| crystal | symmetry | system | functional | result | observed |
|---|---|---|---|---|---|
| RuHfSrBaO6 | F-43m | - | PBE | calculated band gap E_g 0.00 eV | - |
| HfCu2Sr2S5 | C2/m | - | r2SCAN | cell volume per atom 20.6 Å³/atom | - |
| Ag2BaP4 | Fddd | - | r²SCAN+rVV10 | cell volume per atom 21.6 Å³/atom | - |
| Co3Mg2O5 | P-1 | - | r²SCAN+U | density 5.31 g cm⁻³; signed distance to the hull of all other phases (positive above) 4 meV/atom | - |
| Sr2Mg3In | P63/mmc | - | r2SCAN | density 3.37 g cm⁻³; signed distance to the hull of all other phases (positive above) -2 meV/atom; E_coh 2.12 eV/atom; DOS(E_F) 0.45 per eV per atom | - |
| Cd4S3Te | Amm2 | - | PBE0@PBE | calculated band gap E_g 1.71 eV | - |
| AlB2-type ScB2 | P6/mmm | at 20 GPa | PET-OMAD-S (machine-learned potential) | C44 233.2 GPa; isotropic Poisson ratio (VRH) 0.155; aggregate compressional wave velocity V_P 11.69 km/s; transverse sound velocity v_t of the polycrystalline aggregate 7.470 km/s; Debye temperature from elastic constants 1178 K | ScB2 (P6/mmm) at ambient pressure: Debye temperature 790 K (calorimetric) |
| Na3BiS4 | I-43m | - | r2SCAN | net magnetization 0.00 μB/atom | - |
| AlGaN2 | P4/mmm | -3% uniaxial deformation along [001], cell otherwise fixed | HSE06@PBE | calculated minimum direct band gap 3.514 eV | - |
| Sn2In2K | I4/mmm | - | r2SCAN | density 5.37 g cm⁻³; signed distance to the hull of all other phases (positive above) 33 meV/atom; E_coh 2.64 eV/atom; DOS(E_F) 0.25 per eV per atom | - |
| InRbO2 | I-42d | - | PBE | calculated smallest direct gap 1.74 eV | - |
| CaLa3C | R-3m | - | r²SCAN+rVV10 | cell volume per atom 31.7 Å³/atom | - |